Calculated properties

formula & symmetry & method & remark & energy of mixing ΔE$_{mix}$ (reference states: InAlP$_2$ and InGaP$_2$, both in space group R$\bar{3}$m) [meV/atom] \\
\hline
In3Al2GaP6 & C2/m & LDA & doubtful: it includes the strain energy of another functional's geometry & 1.286 \\